Formula	Symmetry	Functional	Largest shear thickness coupling k2 [%]	Largest clamped film e31f [C/m²]	Largest harvesting figure [GPa]
tetragonal ordered In<sub>0.5</sub>Al<sub>0.5</sub>P	No. 115	r2SCAN	0.0	0.03	0
chalcopyrite-type ZnGeP<sub>2</sub>	-	r2SCAN	0.1	0.10	0.1
orthorhombic Bi1 Cl2 K1 O4 S1	No. 19	r2SCAN	2.6	0.22	0.52
monoclinic Al4 Ba1 Se7	No. 7	r2SCAN+rVV10 and r2SCAN	5.3	0.49	2.1